Simulation summary

crystal & symmetry & system & method & remark & result \\
\hline
Fe6NiPt5 & Immm & - & DFT-HSE06 & - & calculated E_gap 0.00 eV \\
BaBeSiO4 & Cm & - & DFT-r2SCAN & - & d_NN(Be–O) 1.62 Å; d_NN(Si–O) 1.62 Å; d_NN(Ba–O) 2.68 Å \\
La2YRhAl3Si2 & Amm2 & - & DFT-r2SCAN & - & σ_abs/V for a small spherical nanoparticle in water at λ = 400–700 nm 12 μm²/μm³; σ_abs/V for a small spherical nanoparticle in water at λ = 700–1350 nm 3.6 μm²/μm³ \\
C4H11ClSi & Pna21 & - & r2SCAN+rVV10 shifted to the HSE06 gap & - & n_a(589 nm) 1.57; b-axis refractive index at 589 nm 1.57; refractive index for 589 nm light polarised parallel to the c-axis 1.64 \\
Pb6O(BO3)3F & Pbcm & - & r2SCAN shifted to the HSE06 gap & - & zero-frequency electronic refractive index 2.05; optical permittivity ε_opt 4.21; index of refraction at 589 nm 2.12; zero-frequency electronic birefringence Δn(0) 0.071; birefringence Δn at 589 nm 0.084; V_d 21 \\
Mo3WS12 & Cm & - & LC-ωPBE & - & calculated direct gap E_g,dir 6.013 eV; median energy of optical transitions 9.327 eV \\
Fdd2 TiP2S6(110) on Fm-3m CaO(100) & - & - & r2SCAN+rVV10 with HSE06 band edges & - & valence band lineup (TiP2S6 measured from CaO) -0.83 eV; conduction band lineup (TiP2S6 measured from CaO) -3.82 eV \\
InBr3 & C2/m & - & r2SCAN+rVV10 & - & single-layer thickness (outermost atoms, center to center) 3.11 Å; monolayer strain on release from the crystal 0.0 %; d_interlayer (bulk) 6.31 Å; nearest atom-pair distance across the interlayer gap 3.87 Å \\
Mg2MnAu9 & P4/mmm & neutral magnesium antisite on the gold site (Mg_Au) (site 1 of 4), 24 atoms/cell & PBEsol+DMFT & doubtful: differences from other cells or methods may come from unequal k-meshes, smearings or other settings & maximum long-time d-shell magnetic moment in the paramagnetic phase 3.714 μB; largest instantaneous d-shell magnetic moment 3.785 μB \\
PaOTeI & R3m & - & DFT-HSE06 & - & calculated minimum direct band gap 0.77 eV; calculated SOC-corrected band gap 0.56 eV; calculated E_g^dir (with SOC) 0.61 eV \\
TlCuAsBr6 & C2 & - & r2SCAN+rVV10 & - & convex hull distance ΔE_hull 55 meV per atom; E_coh per atom 2.56 eV/atom; ρ_calc 5.01 g/cm3; E_form (SOC) -0.492 eV/atom \\
α-tungsten diphosphide & - & substitutional strontium impurity at the tungsten site (Sr_W), 1 in every 12 substituted & r2SCAN+SOC & - & density of states within about 0.4 eV of the Fermi energy 0.322 states/eV per atom \\
cubic BaSnO3(100) covered by cubic BaZrO3(100) & - & - & r2SCAN+rVV10 & - & work of separation 3.04 J/m2; shortest interfacial contact distance 2.05 Å; interface dipole potential -2.02 eV \\
magnesium tetraboride & Pnma & (001)-plane biaxial strain: +3.6%, cell clamped out of plane & mBJ & - & average electron effective mass 0.46 m₀ \\
chalcopyrite AgAlS2 & I-42d & Rh substituting for Al, 1 in 8 & DFT-r2SCAN & - & energy of substitution 4.03 eV \\
(101)-oriented LaCo2As2 surface & I4/mmm & As-terminated, with Co beneath & DFT-r2SCAN & - & E_surf 1.17 J/m2 \\